crystal & space group & functional & volume of the unit cell [Å³] & number of atoms in the cell \\
\hline
silica & Ibam, orthorhombic & PBEsol & 483.8 & 36 \\